Calculations on electrons in the conduction band of selenium monosulfide in P1 with r2SCAN + spin-orbit coupling yield a peak τ-scaled power factor σS²/τ at 300 K of 13 ×10¹⁰ W/(m K² s), a peak τ-scaled power factor σS²/τ at 600 K of 40 ×10¹⁰ W/(m K² s) and a peak τ-scaled power factor σS²/τ at 900 K of 61 ×10¹⁰ W/(m K² s).
Calculations on electrons in the conduction band of tugtupite (Na4BeAlSi4O12Cl) with r2SCAN + spin-orbit coupling yield a peak τ-scaled power factor σS²/τ at 300 K of 3.0 ×10¹⁰ W/(m K² s), a peak τ-scaled power factor σS²/τ at 600 K of 8.3 ×10¹⁰ W/(m K² s) and a peak τ-scaled power factor σS²/τ at 900 K of 15 ×10¹⁰ W/(m K² s).
With r2SCAN + spin-orbit coupling, we obtain for electrons in the conduction band of PtSnTe in Pca21 (remark: The undoped crystal's own electrons and holes change the coefficient by 10 μV/K or more up to 10¹⁹ per cm³ at 300 K, up to 10²⁰ at 600 K and up to 10²⁰ at 900 K, and the second set's often at heavier doping and lower temperature too. Those values, of which some even have their sign reversed, hang on the gap, and on giving electrons and holes the same relaxation time. r2SCAN usually makes a gap too narrow. HSE06 gives these bands a gap of 0.17 eV) a peak τ-scaled power factor σS²/τ at 300 K of 6.7 ×10¹⁰ W/(m K² s), a peak τ-scaled power factor σS²/τ at 600 K of 25 ×10¹⁰ W/(m K² s) and a peak τ-scaled power factor σS²/τ at 900 K of 51 ×10¹⁰ W/(m K² s).
Calculations on hole transport in CaRh2Si2 in I4/mmm with HSE06 + spin-orbit coupling yield a peak τ-scaled power factor σS²/τ at 300 K of 0.032 ×10¹⁰ W/(m K² s), a peak τ-scaled power factor σS²/τ at 600 K of 0.14 ×10¹⁰ W/(m K² s) and a peak τ-scaled power factor σS²/τ at 900 K of 0.33 ×10¹⁰ W/(m K² s).